First-principles data

CuO in I4/m | r2SCAN+U | cell volume (16 atoms): 183.5 Å³
anatase TiO2 in I41/amd | r2SCAN | cell volume (Z = 4): 136.8 Å³ | volume per atom: 11.40 Å³
TiSiO4 in Pnc2 | HSE06 | cell volume: 105.6 Å³ | number of atoms in the cell: 12
GeGaBiSe in P3m1 | HSE06+D3 | cell volume: 114.6 Å³ | number of atoms in the cell: 4 | volume per atom: 28.65 Å³
AlGe5Bi2 in R-3m | r2SCAN+rVV10 | cell volume (hexagonal axes): 1275 Å³ | number of atoms in the cell: 48 | volume per atom: 26.56 Å³
GaAlO3 in Cm | PBE | cell volume: 206.1 Å³ | number of atoms in the cell: 20 | volume per atom: 10.30 Å³
NaCrU2O8 in Cmmm | r2SCAN+U | cell volume: 308.2 Å³ | number of formula units Z: 2 | volume per atom: 12.84 Å³
CdZn5STe2Se3 in Cm | PBEsol | cell volume (Z = 2): 586.8 Å³
HfSn2N4 in P21/m | PET-OMat-S (machine-learned potential) | cell volume (14 atoms): 234.8 Å³
Pd9AlIn2 in Immm | HSE06 | cell volume: 373.2 Å³ | number of atoms in the cell: 24
LiLaI4 in Pmc21 | PET-MAD-S 1.6 (machine-learned potential) | cell volume: 475.5 Å³ | number of atoms in the cell: 12
LaPdZnGe2 in I-4m2 | r2SCAN | cell volume (Z = 2): 193.4 Å³